Calculated properties

1. gallium aluminum antimonide GaAlSb2 in P3m1: MACE-MPA-0 (machine-learned potential) cell volume V 119.4 Å³, number of formula units Z 1
2. tantalum hafnium nitride TaHf7N4 in P3m1: HSE12s volume of the unit cell (12 atoms) 182.3 Å³, volume per atom 15.19 Å³